DFT results

DFT (PBEsol) gives L12 Co3Pt an enthalpy of formation of -0.04 eV per atom.

As measured, Rb2S (Fm-3m) has a formation enthalpy of -348.3 kJ/mol (298 K). rev-vdW-DF2 predicts that antifluorite dirubidium sulfide (space group Fm-3m, no. 225) has an enthalpy of formation of -1.09 eV per atom.